Calculated properties

According to r2SCAN+U, Mg2CoFeO4 (Imma, #74) has a net magnetic moment of 7.00 μB per formula unit.